monoclinic Bi2O6NH (space group No. 8) by optB86b-vdW → formation enthalpy -1.04 eV/atom